| Crystal | Space group | Theory | Volume [Å³/atom] |
|---|---|---|---|
| Ag2MgSnS4 | Ama2 | DFT-PBEsol | 23.2 |